First-principles data

Q: What does DFT-r2SCAN give for the Ta 4f photoelectron line of MAX-phase Ta₂GaC (reference: tantalum, in space group 229)?
A: The binding energy from the Fermi level is 23.04 eV, the binding energy shift is 1.44 eV, the initial state part of the shift is 1.34 eV and the screening part of the shift is 0.10 eV.

Task: estimate the DFT-r2SCAN result for the Pt 4f photoelectron line of Pb2 Pt3 Tl1 Yb3 [Amm2] (reference: platinum, in space group 225).
Answer: binding energy from the Fermi level 71.61 eV, binding energy shift 0.54 eV, initial state part of the shift -0.24 eV and screening part of the shift 0.78 eV

Q: What does DFT-r2SCAN give for the Ti 2p core level of Ti2GaN [P63/mmc] (reference: titanium, in space group 194)?
A: The binding energy from the Fermi level is 454.14 eV, the binding energy shift is 0.34 eV, the initial state part of the shift is 0.28 eV and the screening part of the shift is 0.05 eV.

Task: estimate the DFT-HSE06 result for the C 1s core level of Y2C3 [I-43d].
Answer: binding energy from the Fermi level 282.42 eV